PBEsol predicts that Ta2SrLi2O7 [I4/mmm, #139] has a unit cell volume of 283.1 Å³, a number of formula units Z of 2 and a volume per atom of 11.79 Å³. PBE gives RuPtGeSi [P2_1, #4] a unit cell volume of 115.3 Å³ and a number of atoms in the cell of 8. PET-MAD-S 1.6 (machine-learned potential) predicts that Ag4LiSb2 [R-3m, #166] has a unit cell volume (hexagonal axes) of 427.7 Å³ and a number of atoms in the cell of 21. PET-MAD-S 1.6 (machine-learned potential) gives antimony telluride [Immm, #71] a unit cell volume of 638.7 Å³ and a number of formula units Z of 4. HSEsol gives spinel cadmium indium sulfide a unit cell volume of 1261 Å³ and a number of formula units Z of 8. HSE06 gives CuRbTe3 [P-1, #2] a unit cell volume (10 atoms) of 340.5 Å³ and a volume per atom of 34.05 Å³. PET-OMAD-S (machine-learned potential) gives tungsten trioxide [P-42_1m, #113] a unit cell volume (Z = 4) of 222.9 Å³. r2SCAN+U gives rubidium tetratitanate [C2/m, #12] a unit cell volume (60 atoms) of 841.8 Å³. PBEsol predicts that tungsten trisulfide [P6/mmm, #191] has a unit cell volume (12 atoms) of 327.6 Å³. r2SCAN predicts that Ni3Nb [Pm-3n, #223] has a unit cell volume (8 atoms) of 98.33 Å³. r2SCAN gives Pt2NiMg4 [R-3m, #166] a unit cell volume (hexagonal axes) of 354.7 Å³ and a number of formula units Z of 3. r2SCAN predicts that Zr4Pt2N [Fd-3m] has a unit cell volume (112 atoms) of 1960 Å³. PBE gives Pt5MnMg2B2 [P4/mbm, #127] a unit cell volume of 278.8 Å³, a number of formula units Z of 2 and a volume per atom of 13.94 Å³. r2SCAN gives MnOs2B2 [P-3m1] a unit cell volume of 56.10 Å³ and a number of atoms in the cell of 5. r2SCAN predicts that PrCrO4 [I41/amd] has a unit cell volume (Z = 4) of 351.1 Å³. PET-OMAD-S (machine-learned potential) predicts that Be4SiGe [R-3m, #166] has a unit cell volume (hexagonal axes) of 223.3 Å³ and a number of formula units Z of 3.